DFT results

Within DFT (PBEsol), Ba3SrGe2O8 [Amm2, #38] is found to have a volume of 14 Å³ per atom.